Simulation summary

DFT-r2SCAN predicts that rhombohedral AgHf₄N₃ (R3̄m) has a density of states at the Fermi level with spin-orbit coupling of 0.22 per eV per atom.
DFT-r2SCAN predicts that monoclinic Ca₈Cu₂Ga (Cm) has a V_zz(Cu) of 1.00 ×10²¹ V/m², an EFG asymmetry parameter η at the Cu site of 0.86, a Cu quadrupolar coupling constant C_Q (absolute value) of 5.30 MHz, a maximum copper nuclear quadrupole resonance (NQR) frequency of 2.95 MHz, a V_zz(Ga) of 2.84 ×10²¹ V/m² and an EFG asymmetry parameter η at the Ga site of 0.05.
DFT-r2SCAN gives Sc3CoPt2 (Cmmm) a Co local moment of 1.57 Bohr magnetons.
PET-OMat-S (machine-learned potential) gives hexagonal Mg₄PtPdGe₂ (P6̄m2) a lowest zone-centre optic mode frequency (negative when imaginary) of 65.76 cm⁻¹.
DFT-r2SCAN predicts that orthorhombic V₁₂WGe₃ (Pmmm) has a mean Bader effective charge Q_B of V of 0.48 e, a mean Bader effective charge Q_B of W of -1.66 e and a mean Bader effective charge Q_B of Ge of -1.39 e.
HSE12+SOC predicts that orthorhombic Rb₂MgClBr₃(100) (Immm) (thickness t = 12.5 Å) has a theoretical band-gap energy of 4.88 eV.
HISS predicts that triclinic C₃₄H₄₄ (P1̄) (4.5 GPa) (remark: doubtful) has an orientationally averaged effective hole mass (harmonic average) of 3.329 m0.
DFT-PBEsol predicts that tetragonal CuNi₅Al₂ (I4/mmm) has an electronic DOS in a window of about ±0.2 eV centered on the Fermi energy of 0.747 states/eV per atom.
DFT-r2SCAN predicts that a random alloy of Ga0.875Fe0.125P (F-43m) (remark: HSE06's gap comes out narrower than the semilocal one, so one of them is wrong) has a mixing enthalpy of 22.6 meV atom⁻¹, a symmetric Margules parameter W of 0.414 eV per shared site, a ρ_calc of 4.07 g/cm^3 and a V/V_Vegard − 1 of 1.8 %.
DFT-r2SCAN predicts that orthorhombic MnIr₆Al₅ (Cmmm) has a Mn 3d PDOS per atom integrated over occupied states of 5.5, a DOS-weighted average of E − E_F over occupied Mn 3d states of -3.03 eV, an Ir 5d PDOS per atom integrated over occupied states of 8.2, a DOS-weighted average of E − E_F over occupied Ir 5d states of -3.71 eV, an Al 3p PDOS per atom integrated over occupied states of 2.2 and a DOS-weighted average of E − E_F over occupied Al 3p states of -5.21 eV.
DFT-r2SCAN predicts that triclinic CaMg₃Ti₄N₈ (P1) has a theoretical smallest direct gap of 3.005 eV.
r²SCAN with spin–orbit coupling gives n-type carriers in chalcopyrite ZnSiAs₂ a maximum PF/τ at 300 K with a Seebeck coefficient of at least 100 μV/K in magnitude of 14 ×10¹⁰ W/(m K² s) and a maximum PF/τ at 600 K with a Seebeck coefficient of at least 100 μV/K in magnitude of 61 ×10¹⁰ W/(m K² s).